First-principles data

At the r2SCAN level, La2Au4ZnBi [P-3m1, No. 164] shows a unit-cell volume (8 atoms) of 192.2 Å³.
At the PET-OMat-S (machine-learned potential) level, MnPBr [Pca2_1, No. 29] (remark: not the ground state) shows a unit cell volume (12 atoms) of 200.0 Å³ and a volume per atom of 16.66 Å³.
According to r2SCAN, IrRu3Rh6Ni2Al12 [Fmm2, No. 42] has a conventional cell volume of 1249 Å³ and a number of formula units Z of 4.
According to PET-OMAD-S (machine-learned potential), BiGaTe3 [R3m, No. 160] has a cell volume V (hexagonal axes, Z = 3) of 431.5 Å³.
At the r2SCAN level, GdTaNb3C5 [R3m, No. 160] shows a unit cell volume (hexagonal axes, Z = 3) of 361.5 Å³.
According to PBEsol, MgCd2Zn3O6 [R3, No. 146] has a volume of the unit cell (hexagonal axes) of 471.6 Å³ and a number of atoms in the cell of 36.
According to MS2, tetragonal LaC2 [I4/mmm] has a unit-cell volume (Z = 2) of 100.9 Å³.
According to PBE, W3Ag [P2/m] has a unit cell volume (4 atoms) of 65.80 Å³.